Computed values

InSbS3 [C2/m] was studied in r2SCAN+D3(BJ), where its unit-cell volume (Z = 4) equals 486.6 Å³.

Na4Br3Cl [Pm-3m] was studied in PET-OMAD-S (machine-learned potential), where its volume of the unit cell equals 201.4 Å³, its number of formula units Z equals 1 and its volume per atom equals 25.18 Å³.

Within HSE06, Sn4O5 [I4/m] is found to have a unit cell volume of 286.6 Å³ and a number of atoms in the cell of 18.

TiMo3Si2 [Fmm2] was studied in PBEsol, where its unit cell volume equals 344.7 Å³ and its number of atoms in the cell equals 24.

Within r2SCAN+D3(BJ), Y4S3O4 [Amm2] is found to have a volume of the unit cell (22 atoms) of 367.1 Å³ and a volume per atom of 16.69 Å³.

Within SCAN, La3FeSb [P4mm] is found to have a conventional cell volume (5 atoms) of 141.6 Å³.

scandium tantalate [C2/c] was studied in PET-OMAD-S+D3(BJ) (machine-learned potential), where its unit cell volume equals 255.4 Å³ and its number of atoms in the cell equals 24.

D03 LaMg3 was studied in r2SCAN, where its cell volume equals 419.8 Å³ and its number of formula units Z equals 4.

NiGaCrO4 [P4_122] was studied in r2SCAN+U, where its unit-cell volume equals 283.1 Å³ and its number of atoms in the cell equals 28.

AgIn4AlSe8 [P-42m] was studied in r2SCAN+rVV10, where its cell volume V (14 atoms) equals 387.2 Å³.

Within PBE, Cs2FI [R-3m] is found to have a unit-cell volume (hexagonal axes, Z = 3) of 502.3 Å³.

Within r2SCAN, ordered Sn0.25Si0.75 [Pmn2_1] is found to have a unit cell volume (8 atoms) of 186.8 Å³.